crystal & space group & system & theory & remark & result \\
\hline
rutile GeO2 & - & complex formed by O-site N and the H interstitial & PBE0 & N_O–H_i(+4) may not be converged & binding energy (positive if they attract) (N_O(+3) + H_i(+1) → N_O–H_i(+4)) -0.63 eV \\
BaSi(PO4)2 & R-3m & - & r2SCAN & - & electron density of states mass 0.68 m_e; effective density of conduction states at 300 K 1.4e+19 per cm³; distance to the next conduction band 1.17 eV; hole mass 2.5 m_e; hole density of states mass 8.9 m_e; effective density of valence states at 300 K 6.6e+20 per cm³ \\
Sm2TlH2 & I4/mmm & - & r2SCAN & - & volume 18.8 Å³/atom \\
In2CS & I-42d & - & HSE06 & - & calculated smallest direct gap 1.468 eV \\